DFT results

orthorhombic TaNi₂Al (#71) was studied in PBEsol, where its unit cell volume equals 103.7 Å³, its number of atoms in the cell equals 8 and its volume per atom equals 12.97 Å³.
monoclinic Ba₂Ag₂ThSe₅ (#12) was studied in r²SCAN+rVV10, where its unit cell volume equals 570.2 Å³ and its number of atoms in the cell equals 20.
Within r²SCANh, cubic perovskite calcium titanate is found to have a unit cell volume of 56.70 Å³, a number of formula units Z of 1 and a volume per atom of 11.34 Å³.
Within GFN1-xTB (tight binding), In5P4As (I-4m2) is found to have a unit cell volume (20 atoms) of 537.6 Å³.